Simulation summary

PBEsol gives Fe2Pt3Al [Cmmm] a mean spin polarization of the phonon-limited electrical conductivity of 86 %, a max. current spin polarization P$_{max}$ over all directions (e–ph scattering only) of 90 %, an unsigned mean current spin polarisation with phonon scattering alone of 86 % and a ρ$_{ph}$(300 K) along the most conductive axis of 8.67 uOhm cm. r2SCAN+rVV10 predicts that a cubic YH$_2$(110)/cubic ZnS(110) junction has a shortest interatomic distance across the interface of 2.71 Å and a dipole potential step across the interface of -2.55 eV. r²SCAN predicts that low kalsilite (KAlSiO$_4$) (remark: has imaginary modes) has a most imaginary phonon frequency of -25 cm⁻¹, a phonon cut-off frequency ν$_{max}$ of 1129 cm⁻¹ and a highest zone-center longitudinal optical phonon frequency of 1129 cm⁻¹. r2SCAN+rVV10 predicts that C$_8$H$_7$N$_3$ [#14] has a valence-band hole effective mass at an angle of 2° to a of 3.4 mₑ and an effective hole mass along a direction tilted 2° from the normal to the a–b plane of 14 mₑ. r2SCAN+rVV10 gives SbOF [P21/m] an E$_{hull}$ of 21 meV/atom, a cohesive energy of 4.10 eV/atom, a ρ of 5.13 g/cm³ and a SOC-corrected formation energy of -1.910 eV/atom. spin-polarised G0W0@r2SCAN gives NiAl2O4 [Imma] (start: r²SCAN) an E(lowest empty d) − E$_{CBM}$ (G0W0, r2SCAN starting point) of 0.41 eV. r²SCAN predicts that the Mn$_4$Fe$_3$Al$_2$ (100) surface [#2] has a vacuum work function of 4.21 eV. r2SCAN + SOC predicts that electrons in Ca$_{11}$Si$_4$O$_{18}$S [#139] has a S at carrier concentration 1e+18 cm⁻³ and T = 600 K of -488 μV K⁻¹, a S at carrier concentration 1e+19 cm⁻³ and T = 600 K of -293 μV K⁻¹ and a S at carrier concentration 1e+20 cm⁻³ and T = 600 K of -120 μV K⁻¹. Measurements on TlI (Pm-3m) find a zone-centre TO phonon of 52 cm⁻¹ (CsCl type). HSEsol gives CsCl-type TlI [Pm-3m] (remark: without LO-TO splitting) a highest Γ-point phonon frequency of 30 cm⁻¹. r²SCAN predicts that Sr$_2$TiO(PO$_4$)$_2$ [#9] has an E$_{hull}$ of 0.0 meV/atom, a cohesive energy of 6.00 eV/atom and a ρ of 4.18 g/cm³. r2SCAN+rVV10 with HSE06 band edges predicts that the trigonal La$_2$O$_2$S(0001)/trigonal La$_2$O$_3$(0001) interface has a ΔE$_v$ (La$_2$O$_2$S relative to La$_2$O$_3$) of 0.758 eV and a ΔE$_c$ (La$_2$O$_2$S relative to La$_2$O$_3$) of -0.433 eV. r²SCAN gives NiAu [P4/nmm] a density of states at the Fermi energy of 0.67 per eV per atom.